[r²SCAN] orthorhombic LiAlTiO₄ [Imma]: volume of the unit cell (28 atoms) = 273.0 Å³, volume per atom = 9.750 Å³
[GGA-PBEsol] NbAg [Cmmm]: volume of the unit cell (4 atoms) = 67.63 Å³